Computed values

WC run on TiCu2Pt (Fm-3m, no. 225) finished: average DOS within approximately ±0.2 eV of the Fermi level = 1.104 states/eV per atom, Fermi velocity averaged over the Fermi surface = 2.898 10⁵ m/s
vdW-DF-cx run on TaTiNbN3 (I4mm, no. 107), same cell size and shape as HfTiNbN3 finished: average DOS within approximately ±0.2 eV of the Fermi level = 0.457 states/eV per atom
LDA run on HfZr2C2N (P3m1) finished: average DOS within approximately ±0.2 eV of the Fermi level = 0.173 states/eV per atom
PW91 run on NbCo2Cu (P4/mmm, no. 123), same cell size and shape as NbCo2Al finished: average DOS within approximately ±0.2 eV of the Fermi level = 1.364 states/eV per atom, Fermi velocity averaged over the Fermi surface = 2.765 10⁵ m/s
PBEsol run on Pt2Si (I4/mmm, no. 139) finished: average DOS within approximately ±0.2 eV of the Fermi level = 0.249 states/eV per atom, Fermi velocity averaged over the Fermi surface = 10.55 10⁵ m/s, G_VRH = 68.69 GPa, E_VRH = 187.5 GPa, elastic tensor component C11 = 315.3 GPa, elastic tensor component C12 = 218.4 GPa
SCAN run on Nb3In (Pm-3n, no. 223) finished: average DOS within approximately ±0.2 eV of the Fermi level = 1.443 states/eV per atom
r2SCAN run on CoNiSi4 (R-3m) finished: average DOS within approximately ±0.2 eV of the Fermi level = 0.169 states/eV per atom
PBE run on CaZn2Sb2 (P-3m1, no. 164), P = 6 GPa finished: average DOS within approximately ±0.2 eV of the Fermi level = 0.039 states/eV per atom
r2SCAN run on A15 V3Sn (Pm-3n) finished: average DOS within approximately ±0.2 eV of the Fermi level = 1.293 states/eV per atom
PBEsol run on TiTaC (P3m1), on the lattice of TiWC finished: average DOS within approximately ±0.2 eV of the Fermi level = 0.840 states/eV per atom, Fermi velocity averaged over the Fermi surface = 3.020 10⁵ m/s, ħω_p (directional average) = 4.603 eV, unscreened plasma energy in the basal plane = 4.701 eV, intraband plasma frequency ω_p (E ∥ c) = 4.401 eV, ρ × λ (directional average) = 8.012 10⁻¹⁶ Ω m²
SCC-DFTB (tight binding) run on fcc Ag, -0.75% (001) biaxial strain finished: average DOS within approximately ±0.2 eV of the Fermi level = 0.337 states/eV per atom, Fermi velocity averaged over the Fermi surface = 11.68 10⁵ m/s, energy relative to the unstrained structure = 0.150 meV atom⁻¹, average of the two in-plane principal stresses (tension taken as positive) = -0.252 GPa
PBEsol run on Al2BSb3 (P3m1) finished: average DOS within approximately ±0.2 eV of the Fermi level = 0.040 states/eV per atom, G_VRH = 33.48 GPa, E_VRH = 85.01 GPa, elastic tensor component C11 = 103.7 GPa, elastic tensor component C12 = 35.59 GPa, elastic tensor component C13 = 34.96 GPa
PBEsol run on InAlSi (F-43m) finished: average DOS within approximately ±0.2 eV of the Fermi level = 0.236 states/eV per atom, Fermi velocity averaged over the Fermi surface = 9.713 10⁵ m/s, elastic tensor component C11 = 58.35 GPa, elastic tensor component C12 = 58.70 GPa, elastic tensor component C44 = -5.70 GPa
r2SCAN run on fcc Ca (Fm-3m, no. 225), +1% (111) biaxial strain finished: average DOS within approximately ±0.2 eV of the Fermi level = 1.199 states/eV per atom, Fermi velocity averaged over the Fermi surface = 4.699 10⁵ m/s, intraband plasma frequency ω_p (E ∥ c) = 4.794 eV, ρ × λ (directional average) = 12.61 10⁻¹⁶ Ω m², ab-plane ρ × λ = 12.95 10⁻¹⁶ Ω m², ρ × λ parallel to the c axis = 11.97 10⁻¹⁶ Ω m²
PBEsol run on LaNi2P2 (I4/mmm, no. 139) finished: average DOS within approximately ±0.2 eV of the Fermi level = 0.364 states/eV per atom, ħω_p (directional average) = 4.024 eV, unscreened plasma energy in the basal plane = 3.825 eV, intraband plasma frequency ω_p (E ∥ c) = 4.394 eV, ρ × λ (directional average) = 15.25 10⁻¹⁶ Ω m², ab-plane ρ × λ = 16.98 10⁻¹⁶ Ω m²
PBE run on RhIrAl2 (P4/mmm, no. 123), same cell size and shape as RhNiAl2 finished: average DOS within approximately ±0.2 eV of the Fermi level = 0.276 states/eV per atom, Fermi velocity averaged over the Fermi surface = 4.490 10⁵ m/s
r2SCAN run on TaSi3C4 (P3m1, no. 156) finished: average DOS within approximately ±0.2 eV of the Fermi level = 0.277 states/eV per atom
rev-vdW-DF2 run on Heusler LiAg2Sn (Fm-3m) finished: average DOS within approximately ±0.2 eV of the Fermi level = 0.241 states/eV per atom, Fermi velocity averaged over the Fermi surface = 11.54 10⁵ m/s
PBEsol run on Au (Fm-3m) finished: average DOS within approximately ±0.2 eV of the Fermi level = 0.283 states/eV per atom, Fermi velocity averaged over the Fermi surface = 13.39 10⁵ m/s, G_VRH = 24.87 GPa, E_VRH = 71.29 GPa, elastic tensor component C11 = 196.7 GPa, elastic tensor component C12 = 169.2 GPa; vs measured: shear modulus = 28 GPa (fcc, 293 K), Young's modulus = 78 GPa (293 K), C11 = 192.5 GPa (single crystal), C12 = 163.1 GPa (fcc, 298 K)
PBE run on HfWMoC3 (P3m1, no. 156) finished: average DOS within approximately ±0.2 eV of the Fermi level = 0.472 states/eV per atom
LDA run on CaGa2, (10-10) slab, thickness t ≈ 8 Å (remark: doubtful) finished: average DOS within approximately ±0.2 eV of the Fermi level = 0.729 states/eV per atom
PBEsol run on L12 ScIn3 finished: average DOS within approximately ±0.2 eV of the Fermi level = 0.491 states/eV per atom, Fermi velocity averaged over the Fermi surface = 5.945 10⁵ m/s, ħω_p (directional average) = 6.194 eV, ρ × λ (directional average) = 10.48 10⁻¹⁶ Ω m²
r2SCAN run on CoTe2, sheet, two layers, turned 180°, Te over Te finished: average DOS within approximately ±0.2 eV of the Fermi level = 0.513 states/eV per atom
revPBE run on VNbN2 (P-6m2, no. 187), same cell size and shape as HfNbN2 finished: average DOS within approximately ±0.2 eV of the Fermi level = 0.445 states/eV per atom, Fermi velocity averaged over the Fermi surface = 2.572 10⁵ m/s